Simulation summary

hexagonal close-packed Pt; GFN1-xTB (tight binding) (remark: doubtful: it relaxed to a cell whose proportions differ from the given one's by over 8%); volume of the conventional unit cell: 35.30 Å³; number of atoms in the cell: 2
InSbSnS (R3m, #160); PET-MAD-S 1.6 (machine-learned potential); unit cell volume (hexagonal axes, 12 atoms): 370.3 Å³
V3RuIr2 (P4/mmm, #123); r²SCAN; conventional cell volume: 81.90 Å³; number of formula units Z: 1
B2NAs (R3m); GFN1-xTB (tight binding); unit cell volume (hexagonal axes, 12 atoms): 116.7 Å³